Simulation summary

monoclinic FePd4CoPt3 (space group Cm, No. 8)
functional: HSE
remark: another spin order may be lower
magnetic moment per formula unit: 8.41 μB

monoclinic Mn2SiGe (space group P21, No. 4)
functional: optB88-vdW
magnetic moment per formula unit: 1.94 μB

monoclinic La3RuSn (space group Pm, No. 6)
functional: r²SCAN
remark: the magnetic order is undecided
magnetic moment per formula unit: 0.46 μB

monoclinic Na3Bi2O6 (space group P2, No. 3)
functional: r²SCAN
magnetic moment per formula unit: 0.00 μB

triclinic PtAl7F24 (space group P-1, No. 2)
functional: r²SCAN
remark: the magnetic order is undecided
magnetic moment per formula unit: 1.00 μB

trigonal BiTe2 (space group P-3m1, No. 164)
functional: rev-vdW-DF2
magnetic moment per formula unit: 0.00 μB

orthorhombic Mn2PtCu (space group F222, No. 22)
functional: SOGGA11
remark: not the ground state
magnetic moment per formula unit: 7.87 μB

cubic Cs2TlFeF6 (space group Fm-3m, No. 225)
functional: GGA-PBEsol
remark: other calculations of this phase find no net moment
magnetic moment per formula unit: 5.0 μB

LiRh6P4 (space group P-6m2)
functional: r²SCAN
magnetic moment per formula unit: 0.00 μB

haydeeite (Cu3Mg(OH)6Cl2)
functional: r²SCAN+D4
magnetic moment per formula unit: 3.00 μB

hexagonal strontium disilicide (SrSi2) (space group P6/mmm, No. 191)
functional: r²SCAN
magnetic moment per formula unit: 0.00 μB

tetragonal dicobalt boride (Co2B) (space group I4/mcm, No. 140)
functional: r²SCAN0
remark: in its own antiferromagnetic order
magnetic moment per formula unit: 0.00 μB

cubic FeMg2TaO6 (space group Fm-3m, No. 225)
functional: GGA-PBEsol
remark: another spin order may be lower
magnetic moment per formula unit: 1.01 μB

triclinic SiP2N4S (space group P-1, No. 2)
functional: r²SCAN+rVV10
magnetic moment per formula unit: 0.00 μB

gamma-LiV2O5
functional: HSEsol
remark: other calculations of this phase find no net moment
magnetic moment per formula unit: 1.00 μB

rhombohedral Pt3AuBi8 (space group R-3, No. 148)
functional: r²SCAN+rVV10
magnetic moment per formula unit: 0.00 μB